Cu3O (P6322) by vdW-DF-C09 -> cell volume V (8 atoms) 88.46 Å³, volume per atom 11.06 Å³
monoclinic lead iodate (No. 14) by r²SCAN -> unit-cell volume (Z = 4) 588.2 Å³
MgTiO3 (R3m) by r2SCAN+rVV10 -> unit-cell volume (hexagonal axes) 174.4 Å³, number of atoms in the cell 15
rhombohedral Ga2SbAs3 (No. 160) by r2SCAN+rVV10 -> cell volume (hexagonal axes, 54 atoms) 1299 Å³, volume per atom 24.05 Å³
tetragonal Ca2NiPt3Ge4 (No. 115) by r²SCAN -> unit cell volume (Z = 1) 182.5 Å³, volume per atom 18.25 Å³
cubic LiPaTcBi (No. 216) by HSE -> unit cell volume (Z = 4) 304.6 Å³, volume per atom 19.04 Å³
orthorhombic Cs5IBr4 (No. 71) by r2SCAN+rVV10 -> unit cell volume 979.2 Å³, number of formula units Z 2
tetragonal AgInZnGeTe4 (No. 82) by r²SCAN -> cell volume (16 atoms) 537.6 Å³
monoclinic Zn8S6TeSe (No. 6) by Stillinger-Weber (force field) -> unit-cell volume (16 atoms) 342.7 Å³
silicon by DFT-LDA -> volume of the conventional unit cell 159.9 Å³, number of atoms in the cell 8, volume per atom 19.98 Å³
TiCo (P4/nmm) by DFT-LDA -> volume of the conventional unit cell (Z = 2) 50.66 Å³
monoclinic Na2NbWO5N (No. 7) by r2SCAN+rVV10 -> cell volume V (Z = 2) 232.6 Å³
hexagonal Al5C3N (No. 186) by GGA-PBEsol -> volume of the unit cell (Z = 2) 203.8 Å³
chalcopyrite copper aluminum ditelluride by r²SCAN -> conventional cell volume (16 atoms) 438.4 Å³
trigonal Re4SeTe7 (No. 156) by rev-vdW-DF2 -> cell volume 303.5 Å³, number of formula units Z 1
Cu2O (Pn-3m) by revPBE+D3 -> conventional cell volume (Z = 2) 79.77 Å³